Calculated properties

With PET-OMAD-S (machine-learned potential), we obtain for SnInAu2 [No. 187] (1 + 1 superlattice) an average volume per atom of 22.1 Å^3/atom. With r2SCAN, we obtain for Sc3As [No. 82] a maximum spin moment within an atomic sphere of 0.24 μB, an average spin splitting in the highest 1 eV of occupied states of 0.035 eV, a mean spin splitting ⟨ΔEs⟩ of the empty bands (lowest 1 eV) of 0.035 eV, a max. current spin polarization P_max of 17 % and a total energy of the lowest non-AM ordering minus that of the lowest AM ordering of -10 meV per magnetic atom. Calculations on VTlBa2O6 [No. 225] with PBEsol (remark: doubtful: two programs disagree under PBEsol) yield a minimum optical phonon frequency ω_min at the Γ point (imaginary modes negative) of -66.08 cm-1. Calculations on PaGa2SrI8 [No. 10] with r2SCAN+rVV10 yield a number of electrons in occupied 4s states per Ga atom of 1.9, a gallium 4s band centre (filled states only, valence band top at zero) of -3.83 eV, a number of electrons in occupied 4p states per Ga atom of 1.1, a number of electrons in occupied 6d states per Pa atom of 2.4, a number of electrons in occupied 5f states per Pa atom of 1.8 and a protactinium 5f band centre (filled states only, valence band top at zero) of -0.84 eV. With HSE06, we obtain for IrGa2BiO8 [No. 65] a calculated band gap Eg of 1.69 eV. Calculations on TlZr [No. 123] with r2SCAN yield a heat of formation of -0.16 eV/atom. Calculations on La6NiBi2 [P-62m] with r2SCAN+rVV10 yield a shear modulus of 20.8 GPa, a Young modulus of 54.1 GPa, a negative ratio of transverse to axial strain of 0.30, a crystal density of 7.61 g/cm3, a bulk modulus −V(∂P/∂V) of 44.8 GPa and an A^U of 0.16. Calculations on holes in cubic Ag3PO4 with HSE06 with spin–orbit coupling yield a Seebeck coefficient S at T = 300 K and doping concentration 1e+18 cm⁻³ of 642 μV/K, a Seebeck coefficient S at T = 300 K and doping concentration 1e+19 cm⁻³ of 444 μV/K, a Seebeck coefficient S at T = 300 K and doping concentration 1e+20 cm⁻³ of 252 μV/K and a Seebeck coefficient S at T = 300 K and doping concentration 1e+21 cm⁻³ of 102 μV/K. With r2SCAN+rVV10, we obtain for CrP2S6 [No. 146] an average volume per atom of 20.7 Å^3/atom. With r2SCAN, we obtain for ZnMg2Ca3 [No. 123] a principal component of the electric field gradient at the magnesium site of -0.13 ×10²¹ V/m², a ηQ(Mg) of 0.00, an absolute value of the nuclear quadrupole coupling constant of magnesium of 0.607 MHz, a highest Mg NQR frequency of 0.182 MHz, a principal component of the electric field gradient at the zinc site of -0.07 ×10²¹ V/m² and a ηQ(Zn) of 0.00. Calculations on Ga2MgTe4 [No. 82] with r2SCAN+rVV10 yield an incompressibility of 32 GPa. With r2SCAN, we obtain for FeYbGe [No. 12] a D(EF) of 1.09 per eV per atom. Calculations on Nb2CTeS [No. 156] with PBEsol with spin–orbit coupling yield a temperature coefficient of resistance (TCR) at 300 K of 0.38 % per K, an electrical resistivity at 77 K of 13 uOhm cm, a 300 K resistivity of a 8 nm line along the most conductive of the three axes of 130 uOhm cm, a current-weighted electron mean free path at 300 K of 7.9 nm, a Drude lifetime τD at T = 300 K of 21 fs and a κe (Wiedemann–Franz, 300 K) of 7.2 W/(m·K). With r2SCAN, we obtain for AlNiHf [No. 189] a partial DOS of Hf 5d states at EF per eV and Hf atom of 0.41, a partial DOS of Ni 3d states at EF per eV and Ni atom of 0.24 and a partial DOS of Al 3p states at EF per eV and Al atom of 0.14. With r2SCAN, we obtain for Pd8Y2As [No. 123] an ε2^inter(0.5 eV) of 20, an ε2^inter(0.75 eV) of 25, an ε2^inter(1 eV) of 16, an ε2^inter(1.25 eV) of 23, an ε2^inter(1.5 eV) of 28 and an ε2^inter(2 eV) of 25. With r2SCAN+rVV10, we obtain for InCd2MgLiS5 [No. 6] an incompressibility of 38 GPa.